Calculated properties

rhombohedral Au4Ca2SrY (R-3m) by r2SCAN → ε′(633 nm) -5.4, ε″(633 nm) 4.4
orthorhombic Au2BaGa5 (Immm) by r2SCAN → ε′(633 nm) -7.5, ε″(633 nm) 27
Mg3Ir2PtIn3 (P-62m) by r2SCAN → ε′(633 nm) -3.6, ε″(633 nm) 11
rhombohedral AsMg3Pd4 (R-3m) by r2SCAN → ε′(633 nm) -4.4, ε″(633 nm) 15
cubic CuGaIrZn (F-43m) by r2SCAN → ε′(633 nm) -7.4, ε″(633 nm) 8.7
tetragonal Ga2La2Sn (P4/mbm) by r2SCAN → ε′(633 nm) -2.4, ε″(633 nm) 27
monoclinic La7Zn3 (C2/m) by r2SCAN → ε′(633 nm) -13, ε″(633 nm) 26
orthorhombic Al6Rh5 (Immm) by r2SCAN → ε′(633 nm) -4.4, ε″(633 nm) 21